{"compound": "hafnium zirconate (HfZrO4)", "space_group": "I4_1/amd", "system": "neutral Zr-site vacancy, pure-element reservoirs, 24-atom supercell", "method": "LAK", "remark": "doubtful: it includes the strain energy of another functional's geometry", "energy of formation [eV]": 17.11}
{"compound": "triclinic In3Ga4Sb7", "space_group": "P1", "system": "neutral In-site vacancy (site 2 of 3), pure-element reservoirs, 28-atom supercell", "method": "BEEF-vdW", "remark": "doubtful: it includes the strain energy of another functional's geometry", "energy of formation [eV]": 1.28}
{"compound": "trigonal Ga3AlP4", "space_group": "P3m1", "system": "neutral antisite Ga on the P sublattice (site 3 of 8), pure-element reservoirs, 48-atom supercell", "method": "DFT-r2SCAN", "energy of formation [eV]": 2.82}
{"compound": "hexagonal antiperovskite Ba3SbN", "system": "neutral Ba-site vacancy, Ba-rich regime", "method": "r²SCAN+rVV10", "energy of formation [eV]": 3.22}